Simulation summary

Sc-Rh-Cu compound Sc6Rh5Cu in Immm, #71 by r2SCAN -> intensity reflection coefficient at 450 nm 30 %, intensity reflection coefficient at 550 nm 45 %, intensity reflection coefficient at 633 nm 57 %, intensity reflection coefficient at 650 nm 58 %